Computed values

DFT-r2SCAN run on hexagonal Er1 Ga1 Zn1 (P63/mmc) finished: energy above hull = 33 meV/atom, states at Fermi level = 0.37 per eV per atom, unenhanced Sommerfeld coefficient = 2.64 mJ/(mol K²), density = 8.64 g/cm³
DFT-r2SCAN run on BaCu(CO3)F2 (P63/m) finished: vibrational entropy (50 K) = 16.8 J/(mol K), vibrational entropy (100 K) = 56.0 J/(mol K), vibrational entropy (200 K) = 128.0 J/(mol K), vibrational entropy (298 K) = 182.4 J/(mol K), vibrational entropy (600 K) = 295.2 J/(mol K), vibrational entropy (1000 K) = 388.8 J/(mol K)
DFT-r2SCAN run on monoclinic Ba5 Hg1 (C2/m) finished: energy above hull = 14 meV/atom, cohesive energy = 1.98 eV/atom, states at Fermi level = 0.96 per eV per atom, unenhanced Sommerfeld coefficient = 13.50 mJ/(mol K²), density = 4.41 g/cm³, formation energy with spin-orbit coupling = -0.220 eV/atom
DFT-PBEsol run on monoclinic lanthanum orthoniobate (LaNbO4) (P2/c) finished: lowest optical phonon at the zone centre (negative if imaginary) = 111.8 cm⁻¹, mean linear thermal expansion coefficient at 300 K = 7.247 10⁻⁶/K, mean Grüneisen parameter at 300 K = 1.299, heat capacity at constant pressure at 300 K = 118.08 J/(mol K), entropy at 298.15 K = 121.80 J/(mol K) [experiment: LaNbO4 (C2/c): linear thermal expansion coefficient 14 10⁻⁶/K (298 to 777 K)]
PBEsol+DMFT run on Ir4Rh4Zn4Al3Ga (P-42m) finished: electronic heat capacity coefficient γ = 9.73 mJ/(mol K²)
DFT-r2SCAN run on orthorhombic ordered Hg0.25Zn0.75O (Pmn21) finished: vibrational entropy (50 K) = 7.0 J/(mol K), vibrational entropy (100 K) = 17.8 J/(mol K), vibrational entropy (200 K) = 36.8 J/(mol K), vibrational entropy (298 K) = 52.0 J/(mol K), vibrational entropy (600 K) = 83.4 J/(mol K), vibrational entropy (1000 K) = 108.0 J/(mol K)
DFT-r2SCAN run on tetragonal Ca3 Ga4 Sc1 (P4/mmm) finished: energy above hull = 55 meV/atom, cohesive energy = 3.22 eV/atom, states at Fermi level = 0.47 per eV per atom, unenhanced Sommerfeld coefficient = 8.80 mJ/(mol K²), density = 4.06 g/cm³
PBEsol+DMFT run on orthorhombic Al7 Ni5 (Pmm2) finished: electronic heat capacity coefficient γ = 14.44 mJ/(mol K²)